Computed values

We ran r2SCAN meta-GGA on chalcopyrite TlCuS2 and found that its crystallographic density Dx is 6.19 g cm⁻³, its formation energy ΔEcp relative to the most competing phases is 1 meV atom⁻¹, its cohesion energy is 3.29 eV atom⁻¹ and its D(EF) is 0.02 per eV per atom. Measurements on TlCuS2 (I-42d) find a density of 6.32 g/cm³ (chalcopyrite).

We ran r2SCAN+rVV10 on ScZrBi (I4/mmm) and found that its crystallographic density Dx is 7.97 g cm⁻³, its formation energy ΔEcp relative to the most competing phases is 5 meV atom⁻¹, its cohesion energy is 4.84 eV atom⁻¹ and its D(EF) is 1.03 per eV per atom.

When Ti2V2C3 (C2/m) is calculated with r2SCAN meta-GGA, the crystallographic density Dx is 5.14 g cm⁻³, the formation energy ΔEcp relative to the most competing phases is -6 meV atom⁻¹, the cohesion energy is 6.75 eV atom⁻¹ and the D(EF) is 0.38 per eV per atom.

When Co3TeO8 (R-3m) is calculated with r2SCAN+U, the crystallographic density Dx is 5.41 g cm⁻³.

When WNF (P21/c) is calculated with r2SCAN meta-GGA, the crystallographic density Dx is 9.51 g cm⁻³, the formation energy ΔEcp relative to the most competing phases is -13 meV atom⁻¹ and the cohesion energy is 6.00 eV atom⁻¹.

When SrLa2CoO6 (P21) is calculated with r2SCAN+U, the crystallographic density Dx is 5.42 g cm⁻³ and the formation energy ΔEcp relative to the most competing phases is 32 meV atom⁻¹.

When Hg3Se2Te (P3m1) is calculated with r2SCAN meta-GGA, the crystallographic density Dx is 7.797 g cm⁻³, the mean nearest-neighbour (NN) spacing is 2.700 Å, the length of lattice vector a is 4.467 Å, the unit cell dimension c is 10.94 Å and the avg. NN distance at the Hg site (4 neighbors) is 2.737 Å.

When Fe5O8 (P-1) is calculated with r2SCAN+U, the crystallographic density Dx is 5.08 g cm⁻³ and the formation energy ΔEcp relative to the most competing phases is 77 meV atom⁻¹.

When MgCdZn2Se4 (I-4) is calculated with r2SCAN meta-GGA, the crystallographic density Dx is 4.84 g cm⁻³, the formation energy ΔEcp relative to the most competing phases is 10 meV atom⁻¹ and the cohesion energy is 2.95 eV atom⁻¹.

When amorphous Hf80Zr20 oxide is calculated with r2SCAN+rVV10 (remark: a learned potential made the glass), the dens. is 8.575 g cm⁻³, the E-modulus is 149 GPa, the mean cation coordination number is 6.48, the mean bond distance is 2.113 Å and the ΔE_form is -3.70 eV atom⁻¹.

When Bi2IrO5(O2) (P1) is calculated with r2SCAN+rVV10, the crystallographic density Dx is 9.53 g cm⁻³, the formation energy ΔEcp relative to the most competing phases is 144 meV atom⁻¹, the cohesion energy is 4.14 eV atom⁻¹ and the D(EF) is 0.23 per eV per atom.

We ran r2SCAN meta-GGA on Mn2Pt5Zn (Pbam) and found that its crystallographic density Dx is 16.21 g cm⁻³, its formation energy ΔEcp relative to the most competing phases is 4 meV atom⁻¹, its cohesion energy is 5.14 eV atom⁻¹ and its D(EF) is 0.39 per eV per atom.

We ran rev-vdW-DF2 on Pb3BiAuS5 (Cm) and found that its crystallographic density Dx is 7.53 g cm⁻³ and its formation energy ΔEcp relative to the most competing phases is 42 meV atom⁻¹.

We ran r2SCAN meta-GGA on ordered In0.4Al0.6P0.6Sb0.4 (R3m) and found that its crystallographic density Dx is 4.145 g cm⁻³, its mean nearest-neighbour (NN) spacing is 2.492 Å, its length of lattice vector a is 4.174 Å, its unit cell dimension c is 51.55 Å and its avg. NN distance at the In site (4 neighbors) is 2.649 Å.

We ran a learned potential on glassy Ga–Sb–Se–S (10 at.% Ga, 24 at.% Sb, 17.2 at.% Se and 48.8 at.% S) and found that its dens. is 4.128 g cm⁻³ and its atomic density is 38.013 atoms/nm³.

We ran r2SCAN meta-GGA on Ba2Cd17 (R-3m) and found that its crystallographic density Dx is 7.91 g cm⁻³, its formation energy ΔEcp relative to the most competing phases is 13 meV atom⁻¹, its cohesion energy is 1.39 eV atom⁻¹ and its D(EF) is 0.38 per eV per atom.

When ScIn5O4 (R-3m) is calculated with r2SCAN meta-GGA, the crystallographic density Dx is 6.45 g cm⁻³, the formation energy ΔEcp relative to the most competing phases is 52 meV atom⁻¹, the cohesion energy is 4.42 eV atom⁻¹ and the D(EF) is 0.16 per eV per atom.

When ordered AgIn0.5Al0.5Se2 (I-4) is calculated with r2SCAN+rVV10, the crystallographic density Dx is 5.39 g cm⁻³, the formation energy ΔEcp relative to the most competing phases is 1 meV atom⁻¹ and the cohesion energy is 3.54 eV atom⁻¹.

When Nb5S2 (I4/mmm) is calculated with r2SCAN+rVV10, the crystallographic density Dx is 7.32 g cm⁻³, the formation energy ΔEcp relative to the most competing phases is 48 meV atom⁻¹, the cohesion energy is 6.39 eV atom⁻¹ and the D(EF) is 0.68 per eV per atom.

We ran r2SCAN+U on Sr3FeRhO7 (I4mm) and found that its crystallographic density Dx is 5.75 g cm⁻³.

When Co2HfGe (Cmcm) is calculated with r2SCAN meta-GGA, the crystallographic density Dx is 10.81 g cm⁻³, the formation energy ΔEcp relative to the most competing phases is 47 meV atom⁻¹ and the cohesion energy is 5.36 eV atom⁻¹.

We ran r2SCAN meta-GGA on YSc2Te (Pnma) and found that its crystallographic density Dx is 4.73 g cm⁻³, its formation energy ΔEcp relative to the most competing phases is 211 meV atom⁻¹, its cohesion energy is 4.18 eV atom⁻¹ and its D(EF) is 0.66 per eV per atom.

When Nb12N13 (P63/m) is calculated with r2SCAN meta-GGA, the crystallographic density Dx is 7.89 g cm⁻³, the formation energy ΔEcp relative to the most competing phases is 53 meV atom⁻¹, the cohesion energy is 6.85 eV atom⁻¹ and the D(EF) is 0.26 per eV per atom.

When Co2VGe (Fm-3m) is calculated with r2SCAN meta-GGA, the crystallographic density Dx is 8.55 g cm⁻³, the formation energy ΔEcp relative to the most competing phases is 37 meV atom⁻¹, the cohesion energy is 4.74 eV atom⁻¹ and the D(EF) is 0.73 per eV per atom.